Simulation summary

MgCuCl3 (R-3) was studied in HSE06, where its unit cell volume (hexagonal axes, 30 atoms) equals 696.1 Å³. Within rev-vdW-DF2, Janus SnSSe (P3m1) is found to have a unit cell volume of 75.20 Å³ and a number of atoms in the cell of 3. Within r2SCAN, Cu2SnS2 (P-3m1) is found to have a volume of the conventional unit cell (5 atoms) of 90.55 Å³. Mg<sub>2</sub>Cd<sub>2</sub>SeS<sub>3</sub> (P1, triclinic) was studied in OFR2, where its volume of the unit cell equals 187.0 Å³ and its number of atoms in the cell equals 8.